DFT results

CaY₃Ti₄O₁₂ (P1); r²SCAN+U and HSE06 (remark: signs depend on the cell's orientation); piezoelectric strain coefficient d31 0.3 pC/N; piezoelectric strain coefficient d32 0.3 pC/N; piezoelectric strain coefficient d33 -1.1 pC/N; piezoelectric strain coefficient d34 -2.9 pC/N; piezoelectric strain coefficient d35 -1.4 pC/N; piezoelectric strain coefficient d36 -1.0 pC/N